- C16H15ClN4O2 [P-1, #2]: r²SCAN+rVV10 electric field gradient V_zz at Cl 34.6 ×10²¹ V/m², η of the EFG at Cl 0.13, unsigned quadrupole coupling constant (QCC) of Cl 68.4 MHz, max. NQR freq. (Cl) 34.3 MHz
- AgB2O6Zr [C2/c, #15]: DFT (r2SCAN) electric field gradient V_zz at Ag 6.59 ×10²¹ V/m², η of the EFG at Ag 0.02, electric field gradient V_zz at Zr 10.9 ×10²¹ V/m², η of the EFG at Zr 0.17, unsigned quadrupole coupling constant (QCC) of Zr 46.4 MHz, max. NQR freq. (Zr) 13.8 MHz
- SrFePu2N4 [Cmcm]: DFT (r2SCAN) electric field gradient V_zz at Sr -3.14 ×10²¹ V/m², η of the EFG at Sr 0.27, unsigned quadrupole coupling constant (QCC) of Sr 23.1 MHz, max. NQR freq. (Sr) 3.84 MHz, electric field gradient V_zz at Fe 9.27 ×10²¹ V/m², η of the EFG at Fe 0.75
- AgAsMoO6 [P-31c, #163]: DFT (r2SCAN) electric field gradient V_zz at Ag 0.46 ×10²¹ V/m², η of the EFG at Ag 0.00, electric field gradient V_zz at Mo 6.03 ×10²¹ V/m², η of the EFG at Mo 0.00, unsigned quadrupole coupling constant (QCC) of Mo 3.21 MHz, max. NQR freq. (Mo) 0.962 MHz
- GeO5SbY [Pbca, #61]: DFT (r2SCAN) electric field gradient V_zz at Sb -34.0 ×10²¹ V/m², η of the EFG at Sb 0.04, unsigned quadrupole coupling constant (QCC) of Sb 447 MHz, max. NQR freq. (Sb) 134 MHz
- BaCoCm2S5 [I4/mcm, #140]: DFT (r2SCAN) electric field gradient V_zz at Ba -3.59 ×10²¹ V/m², η of the EFG at Ba 0.00, unsigned quadrupole coupling constant (QCC) of Ba 20.5 MHz, max. NQR freq. (Ba) 10.3 MHz, electric field gradient V_zz at Co -4.34 ×10²¹ V/m², η of the EFG at Co 0.00
- AlSnAsO6 [P-31c]: DFT (r2SCAN) electric field gradient V_zz at As 0.95 ×10²¹ V/m², η of the EFG at As 0.00, unsigned quadrupole coupling constant (QCC) of As 7.14 MHz, max. NQR freq. (As) 3.57 MHz, electric field gradient V_zz at O -11.6 ×10²¹ V/m², η of the EFG at O 0.97
- Au2SbTb5 [I4/mcm, #140]: DFT (r2SCAN) electric field gradient V_zz at Sb -5.82 ×10²¹ V/m², η of the EFG at Sb 0.00, unsigned quadrupole coupling constant (QCC) of Sb 76.4 MHz, max. NQR freq. (Sb) 22.9 MHz
- CdMoO6Te [P-421m, #113]: r²SCAN+rVV10 electric field gradient V_zz at Cd 2.07 ×10²¹ V/m², η of the EFG at Cd 0.00, electric field gradient V_zz at Mo -9.79 ×10²¹ V/m², η of the EFG at Mo 0.61, unsigned quadrupole coupling constant (QCC) of Mo 5.21 MHz, max. NQR freq. (Mo) 1.47 MHz
- CGaMoTi [P-6m2, #187]: DFT (r2SCAN) electric field gradient V_zz at Ti 1.80 ×10²¹ V/m², η of the EFG at Ti 0.00, unsigned quadrupole coupling constant (QCC) of Ti 10.7 MHz, max. NQR freq. (Ti) 2.30 MHz, electric field gradient V_zz at Mo 1.04 ×10²¹ V/m², η of the EFG at Mo 0.00
- Br6In2NaSc [R3, #146]: r²SCAN+rVV10 electric field gradient V_zz at Na 0.23 ×10²¹ V/m², η of the EFG at Na 0.00, unsigned quadrupole coupling constant (QCC) of Na 0.576 MHz, max. NQR freq. (Na) 0.288 MHz, electric field gradient V_zz at Sc 0.29 ×10²¹ V/m², η of the EFG at Sc 0.00
- Cs4AuSe [I41/amd]: DFT (r2SCAN) electric field gradient V_zz at Cs -5.74 ×10²¹ V/m², η of the EFG at Cs 0.90, unsigned quadrupole coupling constant (QCC) of Cs 0.476 MHz, max. NQR freq. (Cs) 0.093 MHz, electric field gradient V_zz at Se 1.02 ×10²¹ V/m², η of the EFG at Se 0.00